DFT results

- ZnBiP (I212121): MACE-MPA-0 (machine-learned potential) unit cell volume 298.5 Å³, number of formula units Z 4, volume per atom 24.87 Å³
- TiAuIn (Cmcm): SevenNet-0 (machine-learned potential) unit cell volume (Z = 4) 222.2 Å³
- cubic ZnSe: SCAN unit cell volume 179.8 Å³, number of atoms in the cell 8
- NbMoPd4 (Pmmm): r²SCAN unit cell volume 91.32 Å³, number of formula units Z 1